First-principles data

We ran r2SCAN+rVV10 on Au$_2$SnS$_3$ [Cmc2$_1$, #36] and found that its in-plane m$_e$* is 0.44 m_e, its electron density-of-states effective mass is 0.93 m_e, its conduction-band effective DOS at 300 K is 2.3e+19 per cm³, its CB1–CB2 separation is 0.21 eV, its m$_h$ is 0.87 m_e and its effective hole mass in the layer plane is 0.86 m_e.